DFT results

Compound; Space group; System; Theory; Remark; Result
cesium thallium nickel fluoride CsTlNiF6; Imma, #74; -; r²SCAN+U; -; net magnetic moment μ 0.0 μB/atom
magnesium tin sulfide Mg3SnS4; P4/mmm, #123; applied [100]–[001] shear of +3.6%; DFT (r2SCAN); -; lowest zone-center optical phonon frequency (negative if imaginary) 65.22 cm⁻¹
CoIr3Pt8 intermetallic; C2/m, #12; -; DFT-PBEsol; -; compression modulus 304 GPa
CuCNSe; R3m, #160; -; DFT (LDA); -; E_f 0.3 eV per atom
Eu(H2PO4)2; P1, #1; -; r²SCAN+rVV10; -; "average Bader volume of Eu 18.2 Å³; average Bader volume of H 1.4 Å³; average Bader volume of P 2.8 Å³; average Bader volume of O 15.9 Å³"
stack of two ThLaTe6 monolayers; -; -; r²SCAN+rVV10; this method failed a lab check: work of separation; reversible work of separation per unit interface area 0.369 J m⁻²
thallium indium chloride TlInCl2; Amm2, #38; -; r²SCAN+rVV10 shifted to the HSE06 gap; -; "calculated offset of the absorption onset above the band gap 0.23 eV; lowest photon energy with direct absorption coefficient α_dir ≥ 10 μm⁻¹ 3.16 eV; direct absorption coefficient at 589 nm 0.00 per μm; theoretical maximum power conversion efficiency of a 0.5 μm thick solar cell from direct absorption 15.1 %"
rubidium bismuth scandium selenide Rb3Bi2ScSe6; C2/m, #12; -; r²SCAN+rVV10; -; "4p-projected electron count per Se site in the occupied bands 4.9; selenium 4p band centre (filled states only, valence band top at zero) -1.70 eV"
magnesium aluminum chromium sulfide Mg2Al3CrS8; R-3m, #166; calculated at 300 K; DFT (r2SCAN); -; "lattice thermal conductivity 12 W m-1 K-1; isotopically pure κ_ph 12 W m-1 K-1; lattice thermal conductivity κ_L for 100 nm grains 6.7 W m-1 K-1; lattice thermal diffusivity α_L 6.5 mm²/s; isochoric heat capacity Cv 1.90 MJ/(m³ K); specific-heat-weighted anharmonic phonon linewidth in percent of frequency 1.1"
calcium magnesium oxide Ca2MgO3; P-3m1, #164; calculated at 600 K; DFT (r2SCAN); -; "Λ_median of heat-carrying phonons 5.8 nm; median v_g of heat-carrying phonons 4.5 km s⁻¹; median relaxation time of heat-carrying phonons 1.2 ps"
CoPt2Pd intermetallic; P4/mmm, #123; -; DFT-PBEsol; -; lowest zone-center optical phonon frequency (negative if imaginary) 86.63 cm⁻¹
swedenborgite (NaBe4SbO7); -; -; DFT (r2SCAN); -; "vibrational free energy at 50 K 96 meV per atom; vibrational free energy at 100 K 96 meV per atom; vibrational free energy at 200 K 91 meV per atom; vibrational free energy at 298 K 81 meV per atom; vibrational free energy at 600 K 21 meV per atom; vibrational free energy at 1000 K -110 meV per atom"
magnesium scandium chromium selenide Mg2ScCr3Se8; R-3m, #166; calculated at 600 K; DFT (r2SCAN); -; "lattice thermal conductivity κ_L in the a direction 4.3 W m-1 K-1; b-direction phonon thermal conductivity k_ph 4.3 W m-1 K-1; c-axis lattice thermal conductivity 4.6 W m-1 K-1"
I-AuBr; I4_1/amd, #141; -; r²SCAN+rVV10; -; CBM effective mass 0.20 m_e
Na2BrI; P4/mmm, #123; -; PET-OMat-S (machine-learned potential); -; "stiffness matrix element C44 7.45 GPa; Poisson's ratio (Hill) 0.241; polycrystalline longitudinal sound velocity 2.829 km s⁻¹; polycrystalline shear wave velocity 1.652 km s⁻¹; Debye temperature (elastic) 172.8 K"
Mn2Ni3Ga intermetallic; P-3m1, #164; -; DFT (r2SCAN); -; E_f -0.3 eV per atom
silicon-carbon-nitrogen-hydrogen glass (58 at.% Si, 8 at.% C, 29 at.% N and 5 at.% H, 2.353 g/cc); -; -; r²SCAN+rVV10; "a learned potential made the glass; this method failed its lab check; its conductivities tend to be low"; "κ at 300 K in the Allen-Feldman model 0.794 W m-1 K-1; thermal diffusivity D at T = 300 K 0.455 mm²/s"
K2MgP2S6; P2_1/c, #14; -; r²SCAN+rVV10; -; CBM effective mass 1.10 m_e
AgCuCdSnSe4; I-4; Cu vacancy; r²SCAN+rVV10 with HSE06 band edges; -; "acceptor ionization energy (0/−) 0.03 eV; trap depth E_c − E_t (0/−) 0.58 eV"
ZrTa2Ru intermetallic; Immm, #71; -; DFT (r2SCAN); -; "DOS(E_F) (with SOC) 0.49 per eV per atom; cohesive energy E_c including the spin-orbit interaction 6.98 eV per atom"
Cs2Rb3KTa2O8; R3, #146; -; PBE0; -; net magnetic moment μ 0.0 μB/atom
Ni5GeB; P4/mmm, #123; -; DFT (r2SCAN); -; net magnetic moment μ 0.1 μB/atom
chalcopyrite MgSiP2; I-42d, #122; missing Si atom (v(Si)); hybrid DFT (HSE06); -; "trap level E_t − E_v (2+/+) 0.85 eV; trap depth E_c − E_t (2+/+) 1.15 eV; trap level E_t − E_v (+/0) 0.96 eV; donor ionization energy (+/0) 1.04 eV"
SrCa5P3At3; Cm, #8; pressure: 1.5 GPa; DFT-PBEsol; -; V/N 29 Å3/atom